{"compound": "AuInO2", "space_group": "R-3m", "method": "DFT (r2SCAN)", "energy separation to the next conduction band at the CBM [eV]": 3.73, "minimum splitting between the top two valence bands near the VBM [eV]": 0.89, "hole effective mass in the lightest direction [mₑ]": 0.47, "maximum eigenvalue of the hole effective-mass tensor [mₑ]": 2.81, "splitting between the spin-up and spin-down valence band maxima [eV]": 0.00, "energy separation to the next band at the valence band maximum [eV]": 0.99}
{"compound": "orthorhombic TaNbWSi6", "space_group": "Fmm2", "system": "Ta_Si^{×} (next to 1 Nb, 5 Si, 1 Ta and 3 W), relative to the pure elements, supercell of 27 atoms", "method": "rev-vdW-DF2", "remark": "doubtful: it includes the strain energy of another functional's geometry", "energy of formation [eV]": 1.93}
{"compound": "tetragonal SrMg2Ag4", "space_group": "I4/mmm", "method": "DFT (r2SCAN)", "electrical resistivity of a square nanowire 8 nm wide at 300 K (r2SCAN, with any SOC correction) [μΩ cm]": 30.0, "electron Drude lifetime τ_D at T = 300 K from r2SCAN, with spin–orbit correction if any [fs]": 15.1, "phonon contribution to the electrical resistivity at 77 K (Ziman formula) [μΩ cm]": 2.12, "ω_p (r2SCAN + SOC correction, if any) [eV]": 5.42, "d ln ρ_e-ph/dT at T = 300 K (r2SCAN, SOC-corrected where applicable) [% per K]": 0.351, "ratio of worst-direction to best-direction resistivity in r2SCAN, after any SOC correction": 1.03}
{"compound": "MgIn2Te4", "space_group": "R-3m", "observed": "MgIn2Te4 (β-Cu2HgI4 type, I-42m): density 5.39 g/cm³", "method": "HSE06+D3", "calculated min. direct gap [eV]": 1.14, "calculated band gap including spin-orbit coupling [eV]": 0.87, "density [g/cc]": 5.61, "E_hull (compound itself excluded from the hull) [meV atom⁻¹]": 5}
{"compound": "C5HF4N", "space_group": "Pnma", "method": "r2SCAN+SOC", "r²SCAN energy gap with spin-orbit interaction [eV]": 3.95}
{"compound": "Sr2CaO3", "space_group": "P-3m1", "system": "Eu on Ca's site, in the growth that favours it most", "method": "r2SCAN with HSE06 band edges", "defect formation energy E^f for a mid-gap Fermi level [eV]": -0.67}
{"compound": "monoclinic Y5Pt2O12", "space_group": "C2/m", "method": "DFT (r2SCAN)", "⟨ω_ph⟩ [cm-1]": 343, "Debye temperature from the mean phonon frequency [K]": 657, "largest gap in the phonon spectrum [cm-1]": 0, "zero-point energy [meV atom⁻¹]": 63.7, "specific heat c_v at 298 K [J g⁻¹ K⁻¹]": 0.361}
{"compound": "Au(111) [Fm-3m] deposited on YAg(111) [Pm-3m]", "method": "r2SCAN+rVV10", "ideal work of separation (W_sep) [J/m2]": 3.20, "shortest film–substrate distance [Å]": 2.82, "contact potential V_c [eV]": 2.59}
{"compound": "NiTi3S6", "space_group": "P-31c", "method": "DFT (r2SCAN)", "percent change in lattice parameter a per 1% change in volume": 0.29, "per cent change in c-axis length for a unit-cell volume change of 1 per cent": 0.42}
{"compound": "tetragonal ScMn2B2", "space_group": "I4/mmm", "method": "DFT (r2SCAN)", "nearest-neighbour spacing d(B–B) [Å]": 1.79, "nearest-neighbour Mn–B distance [Å]": 2.23, "nearest-neighbour Sc–B distance [Å]": 2.60}
{"compound": "wurtzite-derived magnesium germanium nitride", "system": "(100) slab, outermost layer N, subsurface MgGeN", "method": "DFT (r2SCAN)", "outward relaxation of surface N atoms relative to the slab center [Å]": -0.02}
{"compound": "a-SiO2/mostly crystalline HfO2 interface with a 50/50 Nb/W mixed-oxide layer", "method": "r2SCAN with HSE06's opening", "remark": "a learned potential made the glass", "calculated band gap of the slab [eV]": 3.856}